[r2SCAN, with independent particles] Mg2ZrCu (#139): film k at 193 nm = 2.30, real part of the film's complex refractive index at 193 nm = 0.80, film thickness required to reach an optical density of 3 at 193 nm = 50 nm
[r2SCAN, with independent particles] La5AuIn2 (#55): film k at 193 nm = 1.94, real part of the film's complex refractive index at 193 nm = 1.00, film thickness required to reach an optical density of 3 at 193 nm = 58 nm
[r2SCAN with the gap of HSE06, with independent particles] TiSi2N4 (#194): film k at 193 nm = 1.34, real part of the film's complex refractive index at 193 nm = 3.03